{"compound": "lanthanum zinc antimonide (La4Zn3Sb8)", "space_group": "#121", "method": "r2SCAN+rVV10", "electric field gradient V_zz at La [×10²¹ V/m²]": 2.54, "asymmetry parameter of the electric field gradient at La": 0.86, "La NQCC (absolute value) [MHz]": 12.6, "highest ν_NQR(La) [MHz]": 2.49}